Simulation summary

When orthorhombic SrCaCu2O4 [Amm2] is calculated with r2SCAN, the energy above the convex hull is 26 meV per atom, the atomisation energy per atom is 4.83 eV atom⁻¹ and the mass density is 4.94 g/cm^3.

We ran r2SCAN on tetragonal CuHg2BS4 [I-4] and found that its theoretical smallest direct gap including spin–orbit coupling (SOC) is 0.43 eV.

When monoclinic Sn2TaSe6 [C2/m] is calculated with r²SCAN+rVV10, the ε″ (interband, 0.5 eV) is 2.4, the ε″ (interband, 0.75 eV) is 3.0, the ε″ (interband, 1 eV) is 5.2, the ε″ (interband, 1.25 eV) is 8.4, the ε″ (interband, 1.5 eV) is 12 and the ε″ (interband, 2 eV) is 10.

We ran r2SCAN on hexagonal CuAuGa2O4 [P-6m2] (T = 600 K) and found that its lattice contribution to the thermal conductivity along a within one grain of size 100 nm is 6.0 W/m·K, its single-grain lattice thermal conductivity κ_l (b axis, 100 nm grain) is 6.0 W/m·K and its c-axis κ_ph within one 100 nm crystallite is 5.0 W/m·K.

We ran r2SCAN on trigonal Co2AlSi2 [P-3m1] and found that its a-axis thermal pressure coefficient at 300 K is 5.6 MPa/K, its thermal pressure slope ∂P_th/∂T along b at 300 K is 5.6 MPa/K and its c-axis thermal pressure coefficient at 300 K is 4.3 MPa/K.

We ran r2SCAN on ZrFeCoSn [F-43m] and found that its per-atom electron population of the occupied Sn(5s) states is 1.3, its mean energy of the filled tin 5s states measured from the Fermi level is -8.77 eV, its per-atom electron population of the occupied Sn(5p) states is 3.1 and its mean energy of the filled tin 5p states measured from the Fermi level is -3.85 eV.

We ran r2SCAN on hexagonal V3Zn4 [P6_3/m] and found that its theoretical energy gap is 0.00 eV.

When monoclinic SrCoTeO5 [C2/c] is calculated with r²SCAN+U, the energy above the convex hull is 2 meV per atom, the mass density is 5.39 g/cm^3 and the formation energy with SOC is -1.869 eV atom⁻¹.

We ran r²SCAN+rVV10 on monoclinic K2Hf2S5 [C2/c] and found that its Hf–S nearest-neighbor distance is 2.39 angstrom and its K–S nearest-neighbor distance is 3.04 angstrom.

When cubic TiAl3 [Pm-3m] (cell parameters taken from TiRu3) is calculated with HISS+SOC, the wavenumber of the lowest-lying optical phonon at the Brillouin zone centre (negative if imaginary) is 332.1 1/cm.

When a F atom occupying a S lattice site (F_S) in tetragonal AgGaGeS4 [I-4] is calculated with r²SCAN with HSE06 band edges, the ZPL position for electron capture by a center of charge 0 is 1.65 eV, the Franck–Condon relaxation energy on electron trapping by the 0 charge state is 1.09 eV, the mean energy of the phonons coupled to electron capture by a center of charge 0 is 29 meV and the classical electron capture barrier ΔE_b (initial charge 0) is 0.07 eV.

We ran r²SCAN+D3(BJ)-ATM on Sc6Te5BrS6 [P-1] (far pair) and found that its DOS within ~0.4 eV of E_F is 0.272 states/eV per atom.